DFT results

Within r2SCAN, neutral Vac_Fe in orthorhombic Fe-Co compound Fe7Co (Immm) (Fe-rich chemical potentials, position 4j, (x, y, z) = (0.5, 0, 0.13)) is found to have a formation energy of 2.0 eV.
Within HSE06, the (Cu_i + Ca_Al) complex in corundum (Al2O3) is found to have an E_bind ((Ca_Al–Cu_i)^{2+} from Ca_Al^{0} + Cu_i^{2+}, > 0 is attractive) of 1.20 eV, an E_bind ((Ca_Al–Cu_i)^{+} from Ca_Al^{-} + Cu_i^{2+}, > 0 is attractive) of 1.01 eV and an E_bind ((Ca_Al–Cu_i)^{0} from Ca_Al^{-} + Cu_i^{+}, > 0 is attractive) of 0.68 eV.